Computed values

monoclinic CuMg₄Al₉Si₉O₃₆ (P2, No. 3); r2SCAN; volume of the conventional unit cell (59 atoms) 777.0 Å³
C7H3F2N (P21/m); rVV10; unit cell volume 292.5 Å³; number of atoms in the cell 26; volume per atom 11.25 Å³
ε-lutetium(III) sulfide; PBE; volume of the conventional unit cell (hexagonal axes, 30 atoms) 720.3 Å³
rhombohedral SbVC₂ (R3m, No. 160); r²SCAN+rVV10; cell volume V (hexagonal axes, 12 atoms) 200.6 Å³
hexagonal Ba₂NiCuP₂ (P-6m2, No. 187); r2SCAN; unit cell volume (Z = 1) 136.0 Å³
hexagonal close-packed lutecium; PBE; cell volume (2 atoms) 58.00 Å³
trigonal Ba₃LaTa₂O₉ (P-3m1, No. 164); r2SCAN; cell volume 232.9 Å³; number of atoms in the cell 15
monoclinic KEuPS₄ (P2₁/m, No. 11); r²SCAN+rVV10; cell volume V 348.5 Å³; number of atoms in the cell 14
orthorhombic Pd₃In (Immm, No. 71); PBEsol; cell volume V 125.1 Å³; number of formula units Z 2
rhombohedral thallium arsenic selenide (R3m, No. 160); PBEsol; unit cell volume (hexagonal axes) 584.8 Å³; number of atoms in the cell 21
Ga4C2SSe (I-4); HSE06; cell volume 262.6 Å³; number of atoms in the cell 16; volume per atom 16.41 Å³
tetragonal LiSbTe₂ (P4mm, No. 99); PBEsol; cell volume V (4 atoms) 111.9 Å³
WO3 (Pnma); HSE06+D3; cell volume 200.0 Å³; number of atoms in the cell 16
orthorhombic PbGe₂Si₅ (Fmm2, No. 42); r2SCAN; volume of the conventional unit cell 726.9 Å³; number of atoms in the cell 32
trigonal Sn₂GeSi₅ (P3m1, No. 156); r2SCAN; unit cell volume 188.0 Å³; number of atoms in the cell 8
BaCaSb4 (Pm); r²SCAN+rVV10; unit cell volume 193.0 Å³; number of atoms in the cell 6